Calculated properties

GdAs (Fm-3m) / vdW-DF2 (remark: in its own antiferromagnetic order) / magnetic moment: 0.00 μB/atom
trigonal Ni9Se2S4 (P321) / r²SCAN / magnetic moment: 0.00 μB/atom
cubic Rb2CuTlF6 (Fm-3m) / PBEsol+U+SOC / magnetic moment: 0.04 μB/atom
trigonal LaRhIrO6 (P-31c) / r²SCAN / magnetic moment: 0.00 μB/atom
orthorhombic NiPd6Cu5 (Cmmm) / r²SCAN / magnetic moment: 0.15 μB/atom
trigonal BaBe2(PO4)2 (P-3m1) / r²SCAN / magnetic moment: 0.00 μB/atom
Sc3Zn4Ga2 (C2/m) / r²SCAN / magnetic moment: 0.10 μB/atom
monoclinic GdGaO2 (P21) / r²SCAN (remark: the magnetic order is undecided) / magnetic moment: 0.35 μB/atom
V2Ni3Ge (P63/mmc) / r²SCAN / magnetic moment: 0.67 μB/atom
monoclinic Ba3SrAu (Cm) / r²SCAN / magnetic moment: 0.05 μB/atom
hexagonal BaCa2PN (P63/mmc) / r²SCAN / magnetic moment: 0.00 μB/atom
tetragonal ZrNb2Ru3 (P4/mmm) / r²SCAN / magnetic moment: 0.14 μB/atom
hexagonal RaMn(CO3)F2 (P63/m) / r²SCAN+U / magnetic moment: 0.00 μB/atom
orthorhombic TaWV2Se8 (Imm2), ferromagnetic / HLE17 / magnetic moment: 0.17 μB/atom
trigonal BaRhTeO6 (P312) / LDA+SOC / magnetic moment: 0.11 μB/atom
hexagonal Y10Ga3Si3 (P-62m) / r²SCAN / magnetic moment: 0.02 μB/atom